Simulation summary

[TM] potassium tantalum lead oxide K₃Ta₂PbO₉ [P3̄m1], Taᵢ⁰, 30-atom cell, μi = μi(pure element) (remark: doubtful: it includes the strain energy of another functional's geometry): formation energy E_f = -3.81 eV
[vdW-DF-C09] Cs2ZrCl4Br2 [C2/m], neutral Br vacancy, 36-atom cell, from the pure elements (remark: doubtful: it includes the strain energy of another functional's geometry): formation energy E_f = 4.02 eV
[r2SCAN meta-GGA] Ac₂BrH₂P [P3̄m1], Va_P⁰, 24-atom cell, μi = μi(pure element): formation energy E_f = 4.53 eV
[vdW-DF3-opt2] Cd8S7Se [Pmm2], neutral S vacancy (site 2 of 5), 32-atom cell, from the pure elements (remark: doubtful: it includes the strain energy of another functional's geometry): formation energy E_f = 2.76 eV
[DFT (PBEsol)] La8Ge5As [I-4], neutral As-on-Ge antisite (site 1 of 2), 28-atom cell, from the pure elements: formation energy E_f = -1.22 eV
[r2SCAN meta-GGA] Rh3Ni [Pmmm], neutral Rh-on-Ni antisite, 32-atom cell, Rh-rich (remark: doubtful: the cells may differ in a second way, such as a distortion that only some of them made, so their differences needn't come from the stated change): formation energy E_f = 0.14 eV
[DFT-LDA] CuN₃C₃H₄Cl [P1̄], Cᵢ⁰, 24-atom cell, μi = μi(pure element) (remark: doubtful: it includes the strain energy of another functional's geometry): formation energy E_f = 3.83 eV
[r2SCAN meta-GGA] N₃PZn₂ [Cmc2₁], Va_N⁰, 8b site (0.14, 0.2, 0.4), under N-rich conditions: formation energy E_f = 3.71 eV